- Ag14GaSn in Amm2, No. 38: r2SCAN meta-GGA Ag–Ag nearest-neighbor distance 2.88 Å, minimum Ag–Ga interatomic distance 2.88 Å, minimum Ag–Sn interatomic distance 2.92 Å
- CsLiPdF6 in P312, No. 149: PBEsol+U theoretical minimum direct energy gap 2.272 eV
- geikielite (MgTiO3) in R-3, Li on Mg's site, in the growth that favours it most: r2SCAN with HSE06 band edges formation energy in the 0 charge state with the Fermi level at the valence band maximum 2.02 eV, formation energy in the -1 charge state with the Fermi level at the valence band maximum 3.00 eV
- CsOH in Pnma: r2SCAN meta-GGA avg. Bader vol. (Cs) 34.4 Å³, avg. Bader vol. (O) 18.9 Å³, avg. Bader vol. (H) 2.3 Å³
- alpha-barium aluminum pentafluoride, n-type carriers: HSE06+SOC Seebeck coefficient α for a doping density of 1e+18/cm³ at room temperature -401 μV/K, Seebeck coefficient α for a doping density of 1e+19/cm³ at room temperature -211 μV/K, Seebeck coefficient α for a doping density of 1e+20/cm³ at room temperature -68 μV/K
- CrFeGe2 in P21, No. 4: r2SCAN meta-GGA shear modulus G 83.5 GPa, Young's modulus E 211 GPa, Poisson's ratio (μ) 0.26, calculated density 7.81 g/cc, K 148 GPa, universal elastic anisotropy index 0.03
- MoTeSe in P63mc, No. 186: optB86b-vdW net spin moment 0.0 μ_B/atom
- (111) C8H4N4O2Pb surface in C2221, No. 20, terminated by H over N, from the bulk band edges: r2SCAN+rVV10 CBM depth below vacuum 3.0 eV
- La2RuCu3Ga4 in P-4m2, No. 115: r2SCAN meta-GGA g(E_F) 0.51 per eV per atom
- Rb2TlPa3Se8 in Cm, No. 8: r2SCAN+rVV10 net spin moment 0.0 μ_B/atom
- LaScPd2Ge2 in P-3m1, No. 164: r2SCAN meta-GGA elastic stiffness C11 212 GPa, elastic stiffness C12 94.5 GPa, elastic stiffness C13 56.2 GPa, elastic stiffness C33 154 GPa, elastic stiffness C44 44.2 GPa, elastic stiffness C14 13.9 GPa
- Al5P3S3 in Pmm2, No. 25, 600 K: r2SCAN meta-GGA median group velocity v_g of the heat carriers in the direction of maximum thermal conductivity 2.8 km/s, median lifetime of the phonons responsible for heat conduction along the easiest heat-flow direction 11 ps
- BaSrMgBi2 in Cmc21, No. 36: r2SCAN+rVV10 band-gap shift per unit pressure -129 meV/GPa, theoretical hydrostatic deformation potential of the gap (dE_g/dlnV) 3.67 eV, K 28.6 GPa
- LiBC4P4 in P-43m, No. 215: r2SCAN meta-GGA electron band mass 8.22 mₑ
- CuCoAlO4 in P4122, No. 91: r2SCAN+U (remark: One compound that might be among its lowest competing phases, Cu5Co19O32 (structure by analogy, space group R3m, with 56 atoms in its primitive cell), went uncalculated, so the energy above the hull may be too low) distance to the convex hull 52 meV atom⁻¹
- HfTi2PdNi3P4 in Pm, on the lattice of HfTi2PdNi3As4: HSE03 theoretical energy gap 0.0 eV
- MnIrO4 in Cmmm, No. 65: r2SCAN+U modulus of the Mn atomic spin moment with SO coupling 3.07 μB, modulus of the Ir atomic spin moment with SO coupling 0.52 μB, total spin moment M_spin with spin–orbit coupling (SOC) 2.22 μB per formula unit
- orthorhombic Ti3B4 (001)/tetragonal Ni2B (101) interface: r2SCAN+rVV10 interface separation energy 4.75 J/m^2, shortest interfacial contact distance 2.20 Å, Φ(Ti3B4) − Φ(Ni2B) -1.18 eV
- Ba4SeS3 in Cmmm, No. 65, Se_i center: HSE06 hybrid DFT (remark: further charges may be stable) (2+/0) thermodynamic transition level above the valence band edge 0.67 eV, (2+/0) thermodynamic transition level below the conduction band edge 2.33 eV
- InGaAsBi in P-4m2, on the lattice of InGaAsSb: r2SCAN meta-GGA frequency of the lowest Γ-point optical mode (negative values denote imaginary frequencies) 23.71 cm⁻¹
- LiBiMgO4 in Imma, (101) surface: r2SCAN meta-GGA surface energy σ 0.8 J/m^2
- Ti3VIn2N2 in P3m1, No. 156: r2SCAN meta-GGA net spin moment 0.0 μ_B/atom
- Tl2CuMnCl6 in I4/m, No. 87: r2SCAN+U elastic stiffness C16 2.2 GPa
- BiICl4 in C2/c, No. 15: r2SCAN+rVV10 shifted to the HSE06 gap refractive index at 40° from [001] at a wavelength of 589 nm 2.04, index of refraction along b at a wavelength of 589 nm 2.05, refractive index at 589 nm for light polarized at 42° to a 2.54